Simulation summary

CaRh4Bi12 (#204); r2SCAN+rVV10; nearest-neighbour bond length d(Rh–Bi) 2.72 Å; nearest-neighbour bond length d(Ca–Bi) 3.60 Å
Rb3Pt2O6 (R-3); r²SCAN; nearest-neighbour bond length d(Pt–O) 2.01 Å; nearest-neighbour bond length d(Rb–O) 2.80 Å
YMg2Pd9 (#166); r²SCAN; Pd–Pd nearest-neighbor distance 2.58 Å; nearest-neighbour bond length d(Mg–Pd) 3.02 Å; nearest-neighbour bond length d(Y–Pd) 3.02 Å
Ti5Ga2Al (#139); r²SCAN; nearest-neighbour bond length d(Ti–Ga) 2.78 Å; nearest-neighbour bond length d(Ti–Al) 2.83 Å
HfTaCAs (#186); r²SCAN; nearest-neighbour bond length d(Ta–C) 2.25 Å; nearest-neighbour bond length d(Hf–C) 2.29 Å; nearest-neighbour bond length d(Ta–As) 2.63 Å
ZnInSnSe4 (#74); r2SCAN+rVV10; nearest-neighbour bond length d(Zn–Se) 2.46 Å; nearest-neighbour bond length d(In–Se) 2.75 Å; nearest-neighbour bond length d(Sn–Se) 2.80 Å
CsCeCdSe3 (#63); r2SCAN+rVV10; nearest-neighbour bond length d(Cd–Se) 2.61 Å; nearest-neighbour bond length d(Ce–Se) 3.00 Å; nearest-neighbour bond length d(Cs–Se) 3.61 Å
NaTlSrF6 (P-31c); r²SCAN; nearest-neighbour bond length d(Tl–F) 2.17 Å; nearest-neighbour bond length d(Na–F) 2.28 Å; nearest-neighbour bond length d(Sr–F) 2.44 Å
La2Pt4In3 (#64); r²SCAN; nearest-neighbour bond length d(Pt–In) 2.70 Å; nearest-neighbour bond length d(La–Pt) 3.01 Å
Ag3PS3 (#14); r²SCAN; nearest-neighbour bond length d(P–S) 2.13 Å; nearest-neighbour bond length d(Ag–S) 2.43 Å
Ca3La2Ir3O14 (#12); r²SCAN; nearest-neighbour bond length d(Ir–O) 1.90 Å; nearest-neighbour bond length d(Ca–O) 2.22 Å; nearest-neighbour bond length d(La–O) 2.31 Å
Ca2TiReO6 (#11); r2SCAN+U; nearest-neighbour bond length d(Re–O) 1.97 Å; nearest-neighbour bond length d(Ti–O) 1.97 Å; nearest-neighbour bond length d(Ca–O) 2.34 Å
TiVCrFe (#99); r²SCAN; nearest-neighbour bond length d(V–Fe) 2.54 Å; nearest-neighbour bond length d(V–Cr) 2.55 Å; nearest-neighbour bond length d(Ti–Fe) 2.62 Å
C4H4O5N (#2); r2SCAN+rVV10; nearest-neighbour bond length d(H–O) 0.98 Å; nearest-neighbour bond length d(C–O) 1.21 Å; nearest-neighbour bond length d(C–N) 1.33 Å
CaNiGa (#129); r²SCAN; nearest-neighbour bond length d(Ni–Ga) 2.41 Å; nearest-neighbour bond length d(Ca–Ni) 2.98 Å
KNaGa2I4 (#10); r2SCAN+rVV10; nearest-neighbour bond length d(Ga–I) 3.25 Å; nearest-neighbour bond length d(Na–I) 3.28 Å; nearest-neighbour bond length d(K–I) 3.40 Å
La2GeSi3 (Imm2); r²SCAN; Si–Si nearest-neighbor distance 2.33 Å; nearest-neighbour bond length d(Ge–Si) 2.40 Å; nearest-neighbour bond length d(La–Si) 3.15 Å
CuZnAl4 (#141); r²SCAN; nearest-neighbour bond length d(Cu–Al) 2.49 Å; nearest-neighbour bond length d(Zn–Al) 2.55 Å
SrCa7Mn6Ti2O24 (#38); r2SCAN+U; nearest-neighbour bond length d(Mn–O) 1.87 Å; nearest-neighbour bond length d(Ti–O) 1.91 Å; nearest-neighbour bond length d(Ca–O) 2.31 Å; nearest-neighbour bond length d(Sr–O) 2.40 Å
SnNb2O6 (#146); r²SCAN; nearest-neighbour bond length d(Nb–O) 1.81 Å; nearest-neighbour bond length d(Sn–O) 2.18 Å
MnSc2Se4 (Fd-3m); r²SCAN; nearest-neighbour bond length d(Mn–Se) 2.53 Å; nearest-neighbour bond length d(Sc–Se) 2.71 Å
NiNb3(PO4)6 (P1); r2SCAN+U; nearest-neighbour bond length d(P–O) 1.47 Å; nearest-neighbour bond length d(Ni–O) 1.90 Å; nearest-neighbour bond length d(Nb–O) 1.93 Å
MnP-type FeAs (Pnma); r²SCAN; nearest-neighbour bond length d(Fe–As) 2.36 Å
Pr3MoO7 (#19); r2SCAN+U; nearest-neighbour bond length d(Mo–O) 1.85 Å; nearest-neighbour bond length d(Pr–O) 2.33 Å